- tetragonal TiZrSr₂O₆ (space group P4mm): r²SCAN Ti quadrupolar coupling constant CQ (absolute value) 29.7 MHz, maximum titanium nuclear quadrupole resonance (NQR) frequency 6.36 MHz
- TaIr₃(100) (Pm3̄m) on top of tantalum phosphide (001) (I4₁md): r2SCAN+rVV10 smallest cross-interface atomic separation 2.57 Å